| compound | symmetry | case | method | transverse acoustic velocity v_T in polycrystalline form [km/s] | elastic Debye temperature θ_D [K] |
|---|---|---|---|---|---|
| W2GaAlSc2O12 | P-3 | - | PET-OMat-S (machine-learned potential) | 3.767 | 561.2 |
| ZnHgSeTe | C2 | P1 order with 50% unlike pairs | MACE-MPA-0+D3(BJ) (machine-learned potential) | 1.497 | 163.8 |
| KCdSbBr5Cl | P1 | - | DFT (PBEsol) | 1.129 | 116.0 |
| Cd2CaS3 | C2/m | - | HSE06 hybrid DFT | 2.675 | 321.2 |
| Ni2PdTiGe2 | P4mm | - | HSE06 hybrid DFT | 2.468 | 343.9 |
| CdNiPt4 | P4/mmm | - | DFT-LDA | 2.086 | 287.1 |
| Be2Cd2SeTe3 | Fmm2 | - | r2SCAN meta-GGA | 2.091 | 232.1 |
| BiNa4Rb8As3 | Imm2 | - | DFT (PBEsol) | 1.549 | 153.9 |
| NiCoIr2Ge8 | I4/mmm | - | PET-OMat-S (machine-learned potential) | 1.772 | 234.2 |
| ordered Zn0.5Cd0.5Se2 | P2_1/c | - | DFT (PBEsol) | 1.972 | 234.7 |
| Al3Co4Ti2 | P-3m1 | - | r2SCAN meta-GGA | 3.829 | 541.6 |
| Mn8C3N | C2/m | - | PET-OMat-S (machine-learned potential) | 3.692 | 570.6 |